{"compound": "rock-salt hafnium monoboride", "space_group": "Fm-3m", "method": "r2SCAN", "unit cell volume [Å³]": 112.3, "number of formula units Z": 4}
{"compound": "monoclinic RhRu", "space_group": "C2", "method": "PET-OMAD-S (machine-learned potential)", "volume of the unit cell [Å³]": 160.5, "number of atoms in the cell": 12}
{"compound": "monoclinic Ni₂Co₆Si₃Ge", "space_group": "Pm", "method": "PBEsol", "unit cell volume [Å³]": 126.8, "number of formula units Z": 1, "volume per atom [Å³]": 10.57}
{"compound": "Cs6OsP4", "space_group": "P63mc", "method": "r²SCAN+rVV10", "unit-cell volume [Å³]": 841.9, "number of atoms in the cell": 22}